At the r2SCAN level, NiHoGe (Pnma, orthorhombic) shows a B_0 of 117 GPa.
According to r2SCAN+U, Ni2SiO4 (Fd-3m) has a B_0 of 225 GPa. In experiments on it, the bulk modulus is 223 GPa (γ, spinel, powder, isothermal, assumed K' = 4.0, hydrostatic X-ray compression).
According to r2SCAN, AlRhZr₄ (I422, tetragonal) has a B_0 of 121 GPa.
At the r2SCAN level, SnPd₅ (Cmme, orthorhombic) shows a B_0 of 174 GPa.